Calculated properties

| formula | method | remark | ideal work of separation (W_sep) [J/m^2] |
|---|---|---|---|
| CaO(100) with a NdTe(100) overlayer | r²SCAN+rVV10 | this method failed a lab check: work of separation | 0.502 |